Computed values

r²SCAN gives Pd₄Pt₅Zn₂ (C2/m) an elastic constant C11 of 315 GPa, an elastic constant C12 of 153 GPa, an elastic constant C13 of 176 GPa, an elastic constant C22 of 313 GPa, an elastic constant C23 of 173 GPa and an elastic constant C33 of 279 GPa. r2SCAN+rVV10 predicts that Cd(H2PO3)2·H2O (P-1) has an elastic constant C45 of 0.9 GPa, an elastic constant C46 of -2.4 GPa and an elastic constant C56 of -4.2 GPa. r²SCAN gives Y3RhPd2Sn3 (P-62m) an elastic constant C11 of 173 GPa, an elastic constant C12 of 64.2 GPa, an elastic constant C13 of 94.9 GPa, an elastic constant C33 of 116 GPa and an elastic constant C44 of 60.8 GPa. r²SCAN gives YbCoGe₂ (Cmcm) an elastic constant C44 of 49.4 GPa, an elastic constant C55 of 25.9 GPa and an elastic constant C66 of 21.0 GPa. r²SCAN gives Sc₃Hf₂TaN₆ (C2/m) an elastic constant C46 of 22.5 GPa. r²SCAN gives Ca₂PtGe (P2₁/m) an elastic constant C46 of -0.7 GPa. r²SCAN gives SrCu₆Al₆ (Immm) an elastic constant C11 of 211 GPa, an elastic constant C12 of 50.1 GPa, an elastic constant C13 of 60.0 GPa, an elastic constant C22 of 242 GPa, an elastic constant C23 of 25.2 GPa and an elastic constant C33 of 225 GPa. r2SCAN+rVV10 predicts that C2H8Li2N10O3 (P-1) has an elastic constant C44 of 19.8 GPa, an elastic constant C55 of 13.1 GPa, an elastic constant C66 of 14.0 GPa, an elastic constant C14 of -6.4 GPa, an elastic constant C15 of 3.5 GPa and an elastic constant C16 of 6.5 GPa. r²SCAN gives ordered Hf₀.₂Ti₀.₈Fe (P4/mmm) an elastic constant C11 of 407 GPa, an elastic constant C12 of 90.6 GPa, an elastic constant C13 of 97.4 GPa, an elastic constant C33 of 411 GPa, an elastic constant C44 of 88.0 GPa and an elastic constant C66 of 88.9 GPa.